HgBeZn2S4 (R3m) by r2SCAN meta-GGA → cell volume V (hexagonal axes, Z = 3) 471.8 Å³